DFT results

When TaMo₂ (space group Fmmm) is calculated with MACE-MPA-0 (machine-learned potential), the volume of the conventional unit cell is 197.9 Å³ and the number of formula units Z is 4.
When Sc₂NiGa (space group Fm3̄m) is calculated with DFT-r2SCAN, the unit cell volume is 275.7 Å³, the number of atoms in the cell is 16 and the volume per atom is 17.23 Å³.